TiVWMn (F-43m) by r²SCAN → unit cell volume (Z = 4) 223.8 Å³
Ru$_2$AgGa$_4$ (I4/mmm) by AM05 → unit cell volume 216.0 Å³, number of formula units Z 2, volume per atom 15.43 Å³
Ag$_2$C$_2$N$_2$TeSe (P3m1) by MACE-MPA-0 (machine-learned potential) → unit cell volume 443.8 Å³, number of formula units Z 2, volume per atom 27.74 Å³
La$_4$InSbSe$_2$ (P2/m) by HSE → unit cell volume (8 atoms) 253.5 Å³
CaTaNb$_2$O$_6$ (Amm2) by DFT-LDA → unit cell volume 242.1 Å³, number of formula units Z 2
Rb$_2$Ag$_3$P$_2$ (P3m1) by r²SCAN → unit cell volume (14 atoms) 409.8 Å³
Ru2CuAl9 (P-3m1) by r2SCAN+SOC → unit cell volume 171.1 Å³, number of formula units Z 1, volume per atom 14.26 Å³
NaAuI$_3$ (C2/m) by PET-MAD-S 1.6+D3(BJ) (machine-learned potential) → unit cell volume 690.6 Å³, number of atoms in the cell 20, volume per atom 34.53 Å³
ordered In$_{0.5}$Al$_{0.5}$F$_2$ (I4/mcm) by r²SCAN → unit cell volume (24 atoms) 328.3 Å³, volume per atom 13.68 Å³
BaB$_4$S$_7$ (Pmn2$_1$) by r²SCAN → unit cell volume (24 atoms) 402.0 Å³, volume per atom 16.75 Å³
MnScAlS$_2$Se$_2$ (P1) by DFT-LDA → unit cell volume (7 atoms) 163.9 Å³
TaPd5 (C2/m) by HSE → unit cell volume (12 atoms) 181.0 Å³, volume per atom 15.08 Å³